CsSc₆Sb₂Te₇ (#162) was studied in r2SCAN+rVV10, where its cell volume equals 560.8 Å³, its number of formula units Z equals 1 and its volume per atom equals 35.05 Å³.

Na₃PbCe₂S₆ (#12) was studied in DFT-r2SCAN, where its cell volume (Z = 2) equals 587.8 Å³ and its volume per atom equals 24.49 Å³.

Ba₄MgZn (#123) was studied in DFT-PBEsol, where its cell volume equals 258.1 Å³ and its number of formula units Z equals 1.

Cr₂TaHfC₄ (#10) was studied in MACE-MPA-0 (machine-learned potential) (remark: not the ground state), where its cell volume (Z = 1) equals 79.50 Å³ and its volume per atom equals 9.937 Å³.

Within r2SCAN+rVV10, Lu₂CCl₂ (#156) is found to have a cell volume (5 atoms) of 99.85 Å³.

CrAg₃ (#139) was studied in SevenNet-l3i5 (machine-learned potential), where its cell volume equals 283.1 Å³, its number of atoms in the cell equals 16 and its volume per atom equals 17.69 Å³.

Sc₃AlN₄ (#12) was studied in DFT-PBE, where its cell volume equals 172.6 Å³, its number of formula units Z equals 2 and its volume per atom equals 10.79 Å³.

Nb5In (P4/mmm) was studied in DFT-PBEsol, where its cell volume (6 atoms) equals 108.5 Å³.